DFT results

[PET-MAD-S 1.6 (machine-learned potential)] GeSi3 (space group P3m1): volume of the conventional unit cell = 83.09 Å³, number of atoms in the cell = 4, volume per atom = 20.77 Å³